DFT results

| compound | symmetry | method | theoretical energy gap [eV] |
|---|---|---|---|
| Pd4AgAu intermetallic | Cmmm, no. 65 | r²SCAN | 0.00 |